Simulation summary

Task: estimate the HSE06 hybrid DFT result for LaIClF in R3m, rhombohedral.
Answer: calculated smallest direct gap 4.16 eV, calculated Eg^SOC 3.76 eV and calculated smallest direct gap including spin–orbit coupling (SOC) 3.80 eV

Q: What does HSE06 hybrid DFT give for NaBiMgS3 (sodium bismuth magnesium sulfide) in P21/m, monoclinic?
A: The calculated smallest direct gap is 2.42 eV, the calculated Eg^SOC is 1.66 eV and the calculated smallest direct gap including spin–orbit coupling (SOC) is 1.66 eV.

Task: estimate the HSE06 hybrid DFT result for NiCl2·6H2O in C2/m, monoclinic.
Answer: calculated smallest direct gap 5.47 eV

Q: What does HSE06 hybrid DFT give for C22H36N4O8 in P-1, triclinic?
A: The calculated smallest direct gap is 4.90 eV and the calculated Eg^SOC is 4.90 eV.

Q: What does HSE06 hybrid DFT give for Sr2PdNpO6 (strontium palladium neptunium oxide) in C2/m, monoclinic?
A: The calculated smallest direct gap is 2.58 eV.

Task: estimate the HSE06 hybrid DFT result for CsVN2 (cesium vanadium nitride) in Immm, orthorhombic.
Answer: calculated smallest direct gap 1.73 eV

Task: estimate the HSE06 hybrid DFT result for Rb2FeSnCl6 (rubidium iron tin chloride) in Immm, orthorhombic.
Answer: calculated smallest direct gap 3.27 eV and calculated Eg^SOC 3.08 eV

Task: estimate the HSE06 hybrid DFT result for TmMgInBr6 (thulium magnesium indium bromide) in P-31c, trigonal (remark: 4f levels left out).
Answer: calculated smallest direct gap 3.87 eV

Task: estimate the HSE06 hybrid DFT result for Dy2TmN3 (dysprosium thulium nitride) in P-3m1, trigonal (remark: 4f levels left out).
Answer: calculated smallest direct gap 1.35 eV

Q: What does HSE06 hybrid DFT give for MnH2I5 in P1, triclinic?
A: The calculated smallest direct gap is 0.91 eV.

Task: estimate the r2SCAN+rVV10 result for C9H16B9CoP2 in P-1, triclinic.
Answer: calculated smallest direct gap 1.94 eV

Q: What does HSE06 hybrid DFT give for Na2MgSi2O6 in Fdd2, orthorhombic?
A: The calculated smallest direct gap is 6.20 eV.